DFT results

According to DFT (r2SCAN), rhombohedral cesium heptafluorotungstate(VI) (CsWF7) (space group R3, No. 146) has a unit cell volume (hexagonal axes, Z = 3) of 452.8 Å³.
At the DFT (r2SCAN) level, ScZr2Ni9 (space group P4/mmm) shows a cell volume (Z = 1) of 151.8 Å³.
At the DFT (r2SCAN) level, monoclinic La3Au2Ga2 (space group C2/m, No. 12) shows a unit cell volume of 375.7 Å³, a number of formula units Z of 2 and a volume per atom of 26.84 Å³.
According to DFT (r2SCAN), orthorhombic potassium iodate (KIO3) (space group Pna21, No. 33) has a unit-cell volume (20 atoms) of 355.4 Å³ and a volume per atom of 17.77 Å³.
At the DFT (PBEsol) level, YGaAl2N4 (space group Cm) shows a volume of the unit cell of 198.8 Å³, a number of atoms in the cell of 16 and a volume per atom of 12.43 Å³.
According to DFT (r2SCAN), SrPdZnSb2 (space group P4/nmm) has a volume of the conventional unit cell of 242.4 Å³, a number of atoms in the cell of 10 and a volume per atom of 24.24 Å³.
According to DFT (PBEsol), tetragonal Al2Zr2TeSe (space group P4mm, No. 99) has a conventional cell volume of 128.0 Å³, a number of formula units Z of 1 and a volume per atom of 21.33 Å³.
According to HSE06+D3, CsNaLiGaAs2 (space group Pbcm) has a volume of the conventional unit cell (24 atoms) of 553.2 Å³ and a volume per atom of 23.05 Å³.
According to DFT (r2SCAN), tetragonal ZnCu2Ag (space group P4/mmm, No. 123) has a unit cell volume (Z = 1) of 54.01 Å³.
According to GFN1-xTB (tight binding), rhombohedral Ge2C3 (space group R3m, No. 160) has a unit-cell volume (hexagonal axes, Z = 6) of 334.1 Å³.
At the DFT (r2SCAN) level, D022-TiNi3 shows a unit-cell volume of 91.81 Å³, a number of atoms in the cell of 8 and a volume per atom of 11.48 Å³.
According to DFT (PBEsol), monoclinic PtAuF4 (space group C2/m, No. 12) has a volume of the unit cell (Z = 2) of 188.8 Å³.
At the PET-OMAD-S+D3(BJ) (machine-learned potential) level, rhombohedral Y2Al5InN8 (space group R-3m, No. 166) shows a cell volume V (hexagonal axes) of 482.4 Å³, a number of formula units Z of 3 and a volume per atom of 10.05 Å³.
According to PET-OMat-S (machine-learned potential), rhombohedral YIn3GaN5 (space group R3m, No. 160) has a cell volume V (hexagonal axes, Z = 3) of 471.0 Å³ and a volume per atom of 15.70 Å³.
According to r²SCAN+rVV10, rhombohedral Ta2Ni3Ir (space group R-3m, No. 166) has a volume of the conventional unit cell (hexagonal axes, 18 atoms) of 239.5 Å³.
According to r²SCAN+U, Ruddlesden–Popper Ca3Mn2O7 (space group Cmc21, No. 36) has a volume of the conventional unit cell (Z = 4) of 531.4 Å³.
According to PET-OMAD-S (machine-learned potential), orthorhombic ordered Ta0.5Nb0.5Pt4 (space group Cmmm, No. 65) has a conventional cell volume (20 atoms) of 307.6 Å³.
According to DFT (r2SCAN), orthorhombic Hf5Ga (space group Cmmm, No. 65) has a unit-cell volume (Z = 2) of 248.9 Å³.
According to MS0, hexagonal SrAg2Sn3 (space group P6/mmm, No. 191) has a unit cell volume (Z = 1) of 155.0 Å³.
At the DFT (r2SCAN) level, NaZr3N4 (space group Pm-3m) shows a unit cell volume (Z = 1) of 94.88 Å³ and a volume per atom of 11.86 Å³.
At the DFT (PBEsol) level, Li2AgF3 (space group P-3m1) shows a unit-cell volume of 59.07 Å³ and a number of atoms in the cell of 6.
According to hybrid DFT (HSE06), zinc-blende cadmium sulfide (space group F-43m, No. 216) has a unit cell volume (8 atoms) of 204.9 Å³ and a volume per atom of 25.61 Å³.
According to PET-OMat-S (machine-learned potential), trigonal Pd2AuAgSn4 (space group P-3m1, No. 164) has a cell volume of 178.8 Å³ and a number of atoms in the cell of 8.
At the DFT (PBEsol) level, trigonal ZrAg5O3 (space group P31m, No. 157) shows a volume of the unit cell of 133.0 Å³ and a number of formula units Z of 1.